Calculated properties

crystal & space group & system & theory & result \\
\hline
Y$_2$BiAs & R$\bar{3}$m, No. 166 & - & r2SCAN+rVV10 & centre of gravity of the occupied As 4s states with respect to the Fermi energy -10.73 eV; occupation n_4p per As atom 4.0; centre of gravity of the occupied As 4p states with respect to the Fermi energy -2.72 eV \\
Mg$_2$CoIr$_5$B$_2$ & P4/mbm, No. 127 & - & r²SCAN & 11 component of the elastic stiffness tensor in Voigt notation 329 GPa; 12 component of the elastic stiffness tensor in Voigt notation 205 GPa; 13 component of the elastic stiffness tensor in Voigt notation 151 GPa; 33 component of the elastic stiffness tensor in Voigt notation 467 GPa; 44 component of the elastic stiffness tensor in Voigt notation 113 GPa; 66 component of the elastic stiffness tensor in Voigt notation 104 GPa \\
Ag$_2$Ta$_4$O$_{11}$ & R$\bar{3}$c, No. 167 & n-type conduction & HSE06 + spin-orbit coupling & maximum PF/τ at 300 K 17 ×10¹⁰ W/(m K² s) \\
Sc$_4$RhCu$_2$Ag & R$\bar{3}$m, No. 166 & - & r²SCAN & d$_{NN}$(Sc–Rh) 2.73 Å; d$_{NN}$(Sc–Cu) 2.77 Å; d$_{NN}$(Sc–Ag) 2.88 Å \\